Calculations on TiAu$_{2}$ (#139) with MACE-MPA-0 (machine-learned potential) yield a conventional cell volume (Z = 2) of 103.3 Å³ and a volume per atom of 17.22 Å³.
With SCAN, we obtain for TaTe4 (P4/mcc) a cell volume of 294.6 Å³ and a number of formula units Z of 2.
Calculations on Ba$_{2}$SrTi$_{3}$O$_{9}$ (#6) with rigid-ion Morse (force field) (remark: doubtful) yield a unit-cell volume (Z = 1) of 188.6 Å³.
Calculations on Y$_{3}$TiRu$_{4}$ (#123) with r2SCAN yield a volume of the conventional unit cell of 144.9 Å³ and a number of atoms in the cell of 8.
Calculations on NiRhO(PO$_{4}$) (#15) with r²SCAN+U yield a cell volume of 351.0 Å³, a number of formula units Z of 4 and a volume per atom of 10.97 Å³.
With optB88-vdW, we obtain for BaSrZr2S6 (P-6m2) a volume of the unit cell of 250.9 Å³ and a number of atoms in the cell of 10.
Calculations on Mo$_{3}$MnAl$_{2}$ (#99) with PBEsol yield a unit cell volume (6 atoms) of 85.60 Å³.
With PBEsol, we obtain for NbNi2Rh3Al2 (P3m1) a volume of the unit cell (8 atoms) of 110.1 Å³ and a volume per atom of 13.76 Å³.
Calculations on Ba$_{3}$SrBi$_{2}$ (#71) with PBEsol yield a volume of the unit cell of 503.1 Å³, a number of formula units Z of 2 and a volume per atom of 41.93 Å³.
Calculations on ScNbMoGa (Cmm2) with HSE03 yield a unit cell volume of 140.9 Å³ and a number of formula units Z of 2.
With LDA, we obtain for Rb6BiAs (P4/mmm) a unit cell volume (Z = 1) of 297.1 Å³.
With r²SCANh, we obtain for Y6Al11GeN18 (P1) a unit cell volume (Z = 2) of 895.7 Å³.
With PBEsol, we obtain for AgSbTe2 (P4/mmm) a unit-cell volume of 108.2 Å³ and a number of atoms in the cell of 4.
With r²SCAN+rVV10, we obtain for K₃Bi₃UTe₈ (No. 166) a conventional cell volume (hexagonal axes, 45 atoms) of 1730 Å³.
Calculations on MnFe4Pd2Ni3 (P4mm) with PBE yield a unit cell volume of 125.7 Å³ and a number of formula units Z of 1.
Calculations on Au$_{8}$GeS$_{6}$ (#33) with r2SCAN yield a unit-cell volume of 1399 Å³ and a number of formula units Z of 4.
Calculations on TiPd$_{2}$Sn (#123) with PBEsol yield a unit cell volume (4 atoms) of 66.60 Å³ and a volume per atom of 16.65 Å³.
With PET-OMat-S (machine-learned potential), we obtain for Ti$_{3}$Ni$_{3}$Ga$_{2}$B (#38) a unit cell volume (Z = 2) of 235.8 Å³.
With rVV10, we obtain for Hf2SSe2Te (Pm) a unit-cell volume of 161.4 Å³ and a number of formula units Z of 1.
With PET-OMat-S (machine-learned potential), we obtain for Zr4PdPt3In8 (I4/mmm) a unit-cell volume of 643.8 Å³ and a number of atoms in the cell of 32.
With r2SCAN, we obtain for Ca$_{2}$Ag$_{6}$Al$_{11}$ (#166) a volume of the conventional unit cell (hexagonal axes) of 1029 Å³ and a number of atoms in the cell of 57.
Calculations on Mg$_{2}$Al (#63) with EAM (force field) yield a volume of the unit cell (Z = 4) of 259.9 Å³.
Calculations on URe2 (Cmcm) with PBEsol yield a volume of the unit cell (Z = 8) of 421.1 Å³.
With r2SCAN, we obtain for IrGaO4 (I41md) a unit cell volume (Z = 4) of 246.5 Å³.